Calculated properties

We ran r2SCAN+rVV10 on ordered In1.5Al0.5Se3 (space group Pm) and found that its unit-cell volume (10 atoms) is 264.8 Å³.